Si$_{0.58}$Al$_{0.3}$Zr$_{0.12}$O$_{1.023}$N$_{0.551}$ glass | r2SCAN+rVV10 (remark: a learned potential made the glass) | glass-limit thermal conductivity at 300 K from Cahill's formula 1.3 W m⁻¹ K⁻¹ | Cahill–Pohl κ$_{min}$ in the high-temperature limit 1.7 W m⁻¹ K⁻¹ | v$_{L}$ 7.61 km/s | shear-wave velocity V$_{S}$ 4.20 km/s
amorphous As38S62 | r2SCAN+rVV10 (remark: a learned potential made the glass; its conductivities tend to be high) | glass-limit thermal conductivity at 300 K from Cahill's formula 0.32 W m⁻¹ K⁻¹ | Cahill–Pohl κ$_{min}$ in the high-temperature limit 0.32 W m⁻¹ K⁻¹ | v$_{L}$ 2.52 km/s | shear-wave velocity V$_{S}$ 1.33 km/s
amorphous Hf51Al49 oxynitride with 34% N | r2SCAN+rVV10 (remark: a learned potential made the glass) | glass-limit thermal conductivity at 300 K from Cahill's formula 1.1 W m⁻¹ K⁻¹ | Cahill–Pohl κ$_{min}$ in the high-temperature limit 1.2 W m⁻¹ K⁻¹ | v$_{L}$ 5.60 km/s | shear-wave velocity V$_{S}$ 3.00 km/s
Si$_{0.69}$Mg$_{0.23}$B$_{0.08}$O$_{1.603}$N$_{0.084}$ glass | r2SCAN+rVV10 (remark: a learned potential made the glass) | glass-limit thermal conductivity at 300 K from Cahill's formula 1.1 W m⁻¹ K⁻¹ | Cahill–Pohl κ$_{min}$ in the high-temperature limit 1.3 W m⁻¹ K⁻¹ | v$_{L}$ 5.96 km/s | shear-wave velocity V$_{S}$ 3.51 km/s
amorphous Zr38La29Hf19Nb14 oxide | r2SCAN+rVV10 (remark: a learned potential made the glass) | glass-limit thermal conductivity at 300 K from Cahill's formula 0.91 W m⁻¹ K⁻¹ | Cahill–Pohl κ$_{min}$ in the high-temperature limit 1.0 W m⁻¹ K⁻¹ | v$_{L}$ 5.16 km/s | shear-wave velocity V$_{S}$ 2.63 km/s
Hf$_{0.85}$Si$_{0.15}$O$_{1.405}$N$_{0.396}$ glass | r2SCAN+rVV10 (remark: a learned potential made the glass) | glass-limit thermal conductivity at 300 K from Cahill's formula 0.92 W m⁻¹ K⁻¹ | Cahill–Pohl κ$_{min}$ in the high-temperature limit 1.0 W m⁻¹ K⁻¹ | v$_{L}$ 4.91 km/s | shear-wave velocity V$_{S}$ 2.52 km/s
36.1La$_{2}$O$_{3}$–54.4ZrO$_{2}$–9.5TeO$_{2}$ glass (mol%) | r2SCAN+rVV10 (remark: a learned potential made the glass) | glass-limit thermal conductivity at 300 K from Cahill's formula 0.78 W m⁻¹ K⁻¹ | Cahill–Pohl κ$_{min}$ in the high-temperature limit 0.85 W m⁻¹ K⁻¹ | v$_{L}$ 4.62 km/s | shear-wave velocity V$_{S}$ 2.39 km/s
95.3TiO$_{2}$–4.7Bi$_{2}$O$_{3}$ glass (mol%) | r2SCAN+rVV10 (remark: a learned potential made the glass) | glass-limit thermal conductivity at 300 K from Cahill's formula 1.1 W m⁻¹ K⁻¹ | Cahill–Pohl κ$_{min}$ in the high-temperature limit 1.3 W m⁻¹ K⁻¹ | v$_{L}$ 5.98 km/s | shear-wave velocity V$_{S}$ 3.15 km/s